With r²SCAN+rVV10, we obtain for Fm-3m ThSe(100) on P4/nmm ThOTe(001) a shortest distance across of 3.25 Å and an interface dipole of -1.74 eV.
Calculations on the cubic ScN(100)/orthorhombic Na2PtO2(001) interface, fit 2 with r²SCAN+rVV10 yield a work of separation of 0.746 J/m², a shortest distance across of 2.38 Å and an interface dipole of 1.57 eV.
Calculations on K3VO(CO3)(O2)2 (Cm) with r²SCAN yield a gap slope with pressure of 14.3 meV/GPa, a computed gap slope with log volume of -0.44 eV, a computed least direct gap slope with log volume of -0.61 eV and a hydrostatic bulk modulus of 31.1 GPa.
With r²SCAN, we obtain for MgB7 (magnesium heptaboride) (Imma) an energy above hull of 0.0 meV/atom, a cohesive energy of 5.79 eV/atom and a density of 2.64 g/cm³. In experiments on MgB7 (Imma), the density is 2.59 g/cm³ (MgAlB14 type, powder).
Calculations on Ca2ZnAsP (Cmc21) with r²SCAN yield a shear modulus of 34.6 GPa, a Young's modulus of 85.6 GPa, a Poisson ratio of 0.24, a density of 3.67 g/cm³, a hydrostatic bulk modulus of 52.0 GPa and a universal anisotropy index of 0.68.
Calculations on amorphous Si0.74Al0.26OxNy (N/(N+O) = 0.08) with r²SCAN+rVV10 (remark: a learned potential made the glass; this method failed its lab check; its conductivities tend to be low) yield a Allen-Feldman thermal conductivity (100 K) of 0.441 W/(m K), a Allen-Feldman thermal conductivity (150 K) of 0.629 W/(m K), a Allen-Feldman thermal conductivity (200 K) of 0.762 W/(m K), a Allen-Feldman thermal conductivity (250 K) of 0.859 W/(m K), a Allen-Feldman thermal conductivity (400 K) of 1.03 W/(m K) and a Allen-Feldman thermal conductivity (500 K) of 1.09 W/(m K).
Calculations on La2YPd2AgIn3 (Amm2) with r²SCAN yield an interband ε2 (0.5 eV) of 42, an interband ε2 (0.75 eV) of 25, an interband ε2 (1 eV) of 29, an interband ε2 (1.25 eV) of 37, an interband ε2 (1.5 eV) of 28 and an interband ε2 (2 eV) of 20.
With r²SCAN, we obtain for ScInAl2N4(010) surface (C2/m) (6.1 Å thick) a mean distance to the nearest neighbour of 1.943 Å, a distance between the film's outermost nuclei of 5.128 Å and a shortest distance between two atoms of 1.862 Å.
With r²SCAN, we obtain for orthorhombic calcium hafnate a field gradient Vzz (Ca) of -2.51 ×10²¹ V/m², a field gradient's asymmetry (Ca) of 0.25, a quadrupole coupling size (Ca) of 2.47 MHz, a highest NQR line (Ca) of 0.527 MHz, a field gradient Vzz (Hf) of 5.24 ×10²¹ V/m² and a field gradient's asymmetry (Hf) of 0.53.
Calculations on Rb2Mo3O9(SeO3) (P63) with r²SCAN yield a computed least direct gap of 2.91 eV.
With r²SCAN+U, we obtain for SrCoO(AsO4) (C2/c) (remark: not an altermagnet) a spin polarisation of a current along its best direction of 0.00 %, a largest altermagnetic splitting of 0.00 eV and a mean altermagnetic splitting of 0.000 eV.
Calculations on L21 Co2CrGa (j: 0.55, double counting: fixed, kelvin: 600) with PBEsol+DMFT at 600 K with J = 0.55 eV and a fixed double counting yield a magnetic ions' share of the states at the poorer edge of the gap by DMFT, taken as 0 if there is no gap or a wide band sets it of 0.00 %.